Simulation summary

- orthorhombic NaOH: derived from G0W0 with the Bethe-Salpeter equation (from r2SCAN) computed mismatch between the optical gap and 5.2 eV 0.40 eV